Simulation summary

Ni2Sn (space group P63/mmc) by DFT (LDA) → cell volume (6 atoms) 77.88 Å³
SrSnPbTe3 (space group Imm2) by r²SCAN+SOC → cell volume (Z = 2) 422.2 Å³
51R-carborundum by DFT-PBEsol → cell volume (hexagonal axes, Z = 51) 1054 Å³
C40 chromium disilicide (space group P6222) by MACE-MPA-0 (a learned potential that was trained on PBE), at its own relaxed structure and not DFT's → cell volume (9 atoms) 107.1 Å³
TiNbAlC (space group P-6m2) by PET-OMAD-S (machine-learned potential) → cell volume (8 atoms) 111.4 Å³, volume per atom 13.92 Å³
V2S (space group P4/nmm) by r²SCAN+D3(BJ) → cell volume 82.71 Å³, number of formula units Z 2
BaLa2Se4 (space group I-42d) by r²SCAN+rVV10 → cell volume (Z = 4) 792.7 Å³
Y2MnC2 (space group Pnma) by DFT-r2SCAN → cell volume 312.2 Å³, number of atoms in the cell 20, volume per atom 15.61 Å³
half-Heusler ScRhTe by DFT-r2SCAN → cell volume 247.2 Å³, number of atoms in the cell 12
vanadium(II) selenide (space group P63/mmc) by PET-OMat-S (machine-learned potential) → cell volume 71.74 Å³, number of atoms in the cell 4
Na2GdF6 (space group P321) by DFT-r2SCAN → cell volume 225.5 Å³, number of formula units Z 2, volume per atom 12.53 Å³
m-hafnium(IV) oxide by DFT-PBEsol → cell volume 135.4 Å³, number of atoms in the cell 12
GaBNSb (space group P3m1) by rev-vdW-DF2 → cell volume (12 atoms) 186.8 Å³, volume per atom 15.57 Å³
AlC (space group C2/m) by r²SCAN+rVV10 → cell volume 180.5 Å³, number of formula units Z 8
TiPtAu (space group I4mm) by DFT-r2SCAN → cell volume (6 atoms) 96.83 Å³
PdAg (space group Fd-3m) by EAM (force field) → cell volume (Z = 16) 502.0 Å³
TaNbV2O10 (space group Amm2) by DFT-r2SCAN → cell volume 431.5 Å³, number of formula units Z 2
ordered ZnTe0.25Se0.75 (space group P-43m) by r²SCAN+D3(BJ)-ATM → cell volume 190.7 Å³, number of atoms in the cell 8
chromium gallium carbide (space group C2/m) by DFT-r2SCAN (remark: doubtful) → cell volume 94.14 Å³, number of atoms in the cell 8
HfNb3N4 (space group I4/mmm) by MACE-MPA-0 (machine-learned potential) → cell volume (Z = 2) 179.3 Å³
BaCa2Bi2 (space group Cmc21) by MACE-MPA-0 (machine-learned potential) → cell volume 765.6 Å³, number of atoms in the cell 20, volume per atom 38.28 Å³
CsLiS (space group R-3m) by DFT-r2SCAN → cell volume (hexagonal axes) 552.4 Å³, number of atoms in the cell 18
EuTl4Te3 (space group I4/mcm) by PBE+U → cell volume (32 atoms) 1103 Å³
KAlSb4 (space group Pnma) by r²SCAN+rVV10 → cell volume 787.7 Å³, number of formula units Z 4
CaRuCoAs2 (space group I-4m2) by DFT-HSE06 (remark: doubtful: it relaxed to a cell whose proportions differ from the given one's by over 8%) → cell volume 167.4 Å³, number of formula units Z 2
Hg2Zn3Se4Te (space group Cm) by DFT-PBEsol → cell volume 522.3 Å³, number of formula units Z 2
titanium aluminium carbide 312 MAX phase by TM → cell volume 150.8 Å³, number of formula units Z 2
ordered Hf2In0.5Ga0.5 (space group Cmmm) by DFT-r2SCAN → cell volume 249.1 Å³, number of atoms in the cell 12
Mg2HfS3O (space group Cm) by TM → cell volume 281.1 Å³, number of atoms in the cell 14
PtAu7 (space group Fm-3m) by PET-OMat-S (machine-learned potential) → cell volume (Z = 4) 562.6 Å³
TiNi4 (space group I4/m) by EAM (force field) → cell volume (Z = 2) 119.1 Å³
NaErO2 (space group R-3m) by DFT-PBEsol → cell volume (hexagonal axes, 12 atoms) 161.4 Å³